{"formula": "Cs4ZnO3", "sg": "P21/c, no. 14", "xc": "r2SCAN+rVV10", "compression modulus [GPa]": 28}
{"formula": "HgZn2SeTe2", "sg": "Imm2, no. 44", "xc": "Stillinger-Weber (force field)", "compression modulus [GPa]": 56}
{"formula": "Fe2Sb3As", "sg": "Pm, no. 6", "xc": "r²SCAN", "compression modulus [GPa]": 79}
{"formula": "CoAl3", "sg": "P63/mmc, no. 194", "xc": "r²SCAN", "compression modulus [GPa]": 140}
{"formula": "LiZnAs", "sg": "P63mc, no. 186", "xc": "PET-OMat-S (machine-learned potential)", "compression modulus [GPa]": 53}
{"formula": "Zn2SnGeAs4", "sg": "I-4, no. 82", "xc": "r²SCAN", "compression modulus [GPa]": 66}
{"formula": "Sr2AlAsO6", "sg": "Fm-3m, no. 225", "xc": "PET-MAD-S 1.6 (machine-learned potential)", "compression modulus [GPa]": 185}
{"formula": "Y4Ni3Cu", "sg": "Pmm2, no. 25", "xc": "r²SCAN", "compression modulus [GPa]": 78}
{"formula": "Ba6IrAu", "sg": "C2/m", "xc": "r2SCAN+rVV10", "compression modulus [GPa]": 12}
{"formula": "TiTaCSe2", "sg": "P3m1, no. 156", "xc": "rVV10", "compression modulus [GPa]": 68}
{"formula": "Ti2CoNiSi2", "sg": "Pmc21, no. 26", "xc": "MACE-MPA-0 (machine-learned potential)", "compression modulus [GPa]": 174}
{"formula": "Rb5Co2O4", "sg": "P-1", "xc": "r²SCAN", "compression modulus [GPa]": 28}